ZnSe, (V_Zn + V_Zn) complex by r2SCAN (remark: v_Zn–v_Zn can rearrange into a lower defect) → lowest energy found at a separation of 5.67 Å relative to the nearest-neighbor pair (charge state -4) -0.60 eV
GaCr3VSe8 (space group R3m) by r2SCAN → modulus of the chromium nuclear quadrupole coupling e²Qq/h 3.39 MHz, highest-frequency Cr NQR line 1.89 MHz, EFG tensor eigenvalue Vzz for V 1.86 ×10²¹ V/m², asymmetry parameter of the electric field gradient at V 0.00, modulus of the vanadium nuclear quadrupole coupling e²Qq/h 2.33 MHz, highest-frequency V NQR line 0.500 MHz